{"compound": "Ba₂SeS", "space_group": "R3̄m", "method": "r²SCAN+rVV10", "cell volume (hexagonal axes) [Å³]": 411.8, "number of formula units Z": 3, "volume per atom [Å³]": 34.32}
{"compound": "Ga₃Al₂PSb₃As", "space_group": "Cm", "method": "PET-OMat-S (machine-learned potential)", "unit-cell volume [Å³]": 533.5, "number of atoms in the cell": 20, "volume per atom [Å³]": 26.68}